Computed values

| compound | symmetry | method | remark | result |
|---|---|---|---|---|
| Ba$_{3}$SrTa$_{2}$O$_{9}$ | P$\bar{3}$m1 | DFT (r2SCAN) | - | elastic constant (C11) 217 GPa; elastic constant (C12) 77.0 GPa; elastic constant (C13) 76.5 GPa; elastic constant (C33) 123 GPa; elastic constant (C44) 68.2 GPa; elastic constant (C14) -12.8 GPa |
| As2Se3 | Pnma | r2SCAN+rVV10 | - | elastic constant (C44) 21.9 GPa; elastic constant (C55) 14.9 GPa; elastic constant (C66) 2.1 GPa |
| CuMgScTe3 | P21/m | r2SCAN+rVV10 | elastically unstable | elastic constant (C44) 6.0 GPa; elastic constant (C55) 23.5 GPa; elastic constant (C66) -6.1 GPa; elastic constant (C15) 1.4 GPa; elastic constant (C25) -1.6 GPa; elastic constant (C35) -3.0 GPa |
| Ag$_{2}$F$_{3}$ | C2/c | DFT (r2SCAN) | - | elastic constant (C11) 52.9 GPa; elastic constant (C12) 47.1 GPa; elastic constant (C13) 58.3 GPa; elastic constant (C22) 79.3 GPa; elastic constant (C23) 67.6 GPa; elastic constant (C33) 115 GPa |
| LaMg$_{2}$Ni$_{9}$ | R$\bar{3}$m | DFT (r2SCAN) | - | elastic constant (C11) 221 GPa; elastic constant (C12) 103 GPa; elastic constant (C13) 86.7 GPa; elastic constant (C33) 264 GPa; elastic constant (C44) 64.4 GPa; elastic constant (C14) 10.0 GPa |
| BaAuScS$_{3}$ | P2$_{1}$/m | DFT (r2SCAN) | - | elastic constant (C44) 28.8 GPa; elastic constant (C55) 21.6 GPa; elastic constant (C66) 42.0 GPa; elastic constant (C15) -7.5 GPa; elastic constant (C25) 4.1 GPa; elastic constant (C35) 3.0 GPa |
| LaBiIn$_{2}$Se$_{4}$ | P2/m | r2SCAN+rVV10 | - | elastic constant (C11) 69.4 GPa; elastic constant (C12) 21.9 GPa; elastic constant (C13) 30.1 GPa; elastic constant (C22) 71.3 GPa; elastic constant (C23) 28.8 GPa; elastic constant (C33) 51.4 GPa |
| La$_{2}$IrSi$_{3}$ | Fmmm | DFT (r2SCAN) | - | elastic constant (C44) 44.0 GPa; elastic constant (C55) 75.2 GPa; elastic constant (C66) 44.7 GPa |
| ThHg$_{3}$ | P6$_{3}$/mmc | DFT (r2SCAN) | - | elastic constant (C11) 108 GPa; elastic constant (C12) 71.3 GPa; elastic constant (C13) 61.9 GPa; elastic constant (C33) 130 GPa; elastic constant (C44) 19.2 GPa |
| Ba2AlSn2 | Ibam | DFT (r2SCAN) | - | elastic constant (C44) 10.0 GPa; elastic constant (C55) 15.7 GPa; elastic constant (C66) 11.2 GPa |
| Ba$_{3}$Sr$_{2}$In$_{4}$ | P$\bar{3}$m1 | DFT (r2SCAN) | - | elastic constant (C11) 43.7 GPa; elastic constant (C12) 16.1 GPa; elastic constant (C13) 6.1 GPa; elastic constant (C33) 43.0 GPa; elastic constant (C44) 11.8 GPa; elastic constant (C14) -3.8 GPa |
| BaAuF | Cmcm | r2SCAN+rVV10 | elastically unstable | elastic constant (C44) 31.1 GPa; elastic constant (C55) 19.3 GPa; elastic constant (C66) -39.5 GPa |
| SrIn2(P2O7)2 | C2/c | DFT (r2SCAN) | - | elastic constant (C44) 54.9 GPa; elastic constant (C55) 31.8 GPa; elastic constant (C66) 43.9 GPa; elastic constant (C15) 3.8 GPa; elastic constant (C25) 7.4 GPa; elastic constant (C35) -2.7 GPa |
| Ba$_{2}$SrCaSb$_{2}$O | Immm | r2SCAN+rVV10 | - | elastic constant (C11) 80.4 GPa; elastic constant (C12) 31.2 GPa; elastic constant (C13) 24.2 GPa; elastic constant (C22) 92.9 GPa; elastic constant (C23) 19.1 GPa; elastic constant (C33) 78.4 GPa |
| NaAlP$_{2}$O$_{7}$ | P2$_{1}$/c | DFT (r2SCAN) | - | elastic constant (C44) 79.8 GPa; elastic constant (C55) 54.8 GPa; elastic constant (C66) 68.6 GPa; elastic constant (C15) -7.8 GPa; elastic constant (C25) -10.2 GPa; elastic constant (C35) 9.4 GPa |
| C$_{10}$H$_{18}$N$_{2}$O$_{8}$Zn | P2$_{1}$/c | r2SCAN+rVV10 | - | elastic constant (C44) 9.3 GPa; elastic constant (C55) 12.7 GPa; elastic constant (C66) 8.9 GPa; elastic constant (C15) -2.3 GPa; elastic constant (C25) -2.5 GPa; elastic constant (C35) -12.1 GPa |
| BaFe$_{2}$O$_{4}$ | Cmc2$_{1}$ | r2SCAN+U | - | elastic constant (C11) 101 GPa; elastic constant (C12) 50.7 GPa; elastic constant (C13) 38.4 GPa; elastic constant (C22) 140 GPa; elastic constant (C23) 70.3 GPa; elastic constant (C33) 118 GPa |
| CaBi2O4 | C2/c | DFT (r2SCAN) | - | elastic constant (C46) 5.4 GPa |
| C10H8O2 | P21 | r2SCAN+rVV10 | - | elastic constant (C46) -4.6 GPa |
| BaZn$_{2}$O$_{3}$ | Immm | DFT (r2SCAN) | - | elastic constant (C11) 183 GPa; elastic constant (C12) 115 GPa; elastic constant (C13) 75.8 GPa; elastic constant (C22) 179 GPa; elastic constant (C23) 87.7 GPa; elastic constant (C33) 234 GPa |
| C8H7O9Tb | P-1 | r2SCAN+rVV10 | - | elastic constant (C45) 2.3 GPa; elastic constant (C46) -3.2 GPa; elastic constant (C56) 4.7 GPa |
| Sr$_{5}$Zr$_{3}$F$_{22}$ | P2$_{1}$2$_{1}$2 | DFT (r2SCAN) | - | elastic constant (C11) 152 GPa; elastic constant (C12) 55.5 GPa; elastic constant (C13) 60.5 GPa; elastic constant (C22) 117 GPa; elastic constant (C23) 61.7 GPa; elastic constant (C33) 93.9 GPa |
| ordered CaIn$_{0.5}$Ga$_{0.5}$F$_{4}$ | P2/m | DFT (r2SCAN) | - | elastic constant (C46) 7.2 GPa |
| LaAuGa$_{4}$ | P2$_{1}$/m | DFT (r2SCAN) | - | elastic constant (C44) 21.0 GPa; elastic constant (C55) 21.6 GPa; elastic constant (C66) 46.7 GPa; elastic constant (C15) 0.4 GPa; elastic constant (C25) 0.0 GPa; elastic constant (C35) 0.0 GPa |
| SrCa$_{2}$Si$_{6}$ | C2/m | DFT (r2SCAN) | - | elastic constant (C46) -7.2 GPa |
| C14 TiZn$_{2}$ | P6$_{3}$/mmc | DFT (r2SCAN) | - | elastic constant (C11) 225 GPa; elastic constant (C12) 63.7 GPa; elastic constant (C13) 65.7 GPa; elastic constant (C33) 223 GPa; elastic constant (C44) 75.5 GPa |
| K$_{6}$InTe$_{4}$Cl | P6$_{3}$mc | r2SCAN+rVV10 | - | elastic constant (C11) 36.8 GPa; elastic constant (C12) 12.7 GPa; elastic constant (C13) 10.2 GPa; elastic constant (C33) 17.9 GPa; elastic constant (C44) 10.1 GPa |
| ZnGaAsS | R3m | DFT (r2SCAN) | - | elastic constant (C11) 139 GPa; elastic constant (C12) 45.2 GPa; elastic constant (C13) 36.6 GPa; elastic constant (C33) 148 GPa; elastic constant (C44) 35.9 GPa; elastic constant (C14) -12.8 GPa |
| W$_{10}$Si$_{3}$B$_{3}$ | Fmm2 | DFT (r2SCAN) | - | elastic constant (C11) 494 GPa; elastic constant (C12) 228 GPa; elastic constant (C13) 203 GPa; elastic constant (C22) 462 GPa; elastic constant (C23) 239 GPa; elastic constant (C33) 450 GPa |
| Y$_{3}$MnGaS$_{7}$ | P6$_{3}$ | DFT (r2SCAN) | - | elastic constant (C11) 111 GPa; elastic constant (C12) 33.8 GPa; elastic constant (C13) 42.2 GPa; elastic constant (C33) 101 GPa; elastic constant (C44) 41.9 GPa |
| TiFe$_{2}$Ni$_{9}$ | P4/mmm | DFT (r2SCAN) | - | elastic constant (C11) 302 GPa; elastic constant (C12) 167 GPa; elastic constant (C13) 168 GPa; elastic constant (C33) 299 GPa; elastic constant (C44) 142 GPa; elastic constant (C66) 140 GPa |
| InAs$_{3}$O$_{9}$ | Cc | DFT (r2SCAN) | - | elastic constant (C44) 28.8 GPa; elastic constant (C55) 23.6 GPa; elastic constant (C66) 36.4 GPa; elastic constant (C15) -10.2 GPa; elastic constant (C25) -2.3 GPa; elastic constant (C35) -3.6 GPa |